Crystal	Space group	Functional	Result
rhombohedral Cd2BiCl	R-3m	DFT-PBE	unit cell volume (hexagonal axes, Z = 3) 350.9 Å³
hexagonal HfCo3B2	P6/mmm	DFT-PBEsol	unit cell volume (6 atoms) 59.95 Å³
rhombohedral MgY2GeO6	R-3	PET-OMat-S (machine-learned potential)	cell volume (hexagonal axes, 30 atoms) 341.5 Å³; volume per atom 11.38 Å³
monoclinic Cu2MnSnSSe3	Cm	DFT (LDA)	cell volume V (Z = 2) 343.6 Å³
PtAg4	Immm	EAM (force field)	unit cell volume 161.7 Å³; number of formula units Z 2; volume per atom 16.17 Å³
Rb2Pb2Si4O11	P-1	DFT (r2SCAN)	unit cell volume (Z = 1) 321.1 Å³
TlCuSiTe4	I-4	r²SCAN+rVV10	conventional cell volume 426.0 Å³; number of atoms in the cell 14; volume per atom 30.43 Å³
trigonal K2BiF6	P-3m1	AM05	volume of the conventional unit cell (Z = 1) 157.0 Å³
Rb2AuAs	Cmcm	DFT (r2SCAN)	unit cell volume (16 atoms) 527.5 Å³; volume per atom 32.97 Å³
wurtzite InAs	-	BEEF-vdW	cell volume V 121.1 Å³; number of formula units Z 2
trigonal MgCd2ZnS4	P3m1	DFT (LDA)	volume of the conventional unit cell 175.2 Å³; number of atoms in the cell 8; volume per atom 21.90 Å³
tetragonal Tl2Cu3AlSe4	P4_2/mcm	r²SCAN+rVV10	unit cell volume 430.0 Å³; number of formula units Z 2
tetragonal Ti3Ru2Ir	P4/mmm	PET-MAD-S 1.6 (machine-learned potential)	cell volume V (6 atoms) 88.47 Å³
TiTaCo5Pt	Pmm2	EAM (force field)	cell volume V (8 atoms) 103.5 Å³
rhombohedral Zn2Hg2STe3	R3m	DFT (r2SCAN)	volume of the unit cell (hexagonal axes, 24 atoms) 707.5 Å³
Zn4MnSe4Te	I-4	DFT (LDA)	volume of the conventional unit cell 456.7 Å³; number of formula units Z 2; volume per atom 22.83 Å³
TiO2	P6222	GFN1-xTB (tight binding)	unit-cell volume (Z = 3) 153.2 Å³
orthorhombic La3RuIn	Pnma	DFT (r2SCAN)	conventional cell volume 646.2 Å³; number of atoms in the cell 20
tetragonal ScTi2InC	P4/mmm	DFT (r2SCAN)	unit cell volume (Z = 1) 81.24 Å³
AgCu2Bi	F-43m	DFT-PBEsol	unit cell volume 276.5 Å³; number of formula units Z 4
orthorhombic SmCrO3	Pnma	LAK	unit-cell volume (Z = 4) 233.2 Å³
MgS	F-43m	r²SCAN+D4	conventional cell volume 179.8 Å³; number of formula units Z 4; volume per atom 22.47 Å³
cubic LiCu2Si	Fm-3m	DFT (r2SCAN)	cell volume V (Z = 4) 185.4 Å³
tetragonal SnS	P4_2/mmc	DFT-PBEsol	unit-cell volume (4 atoms) 102.2 Å³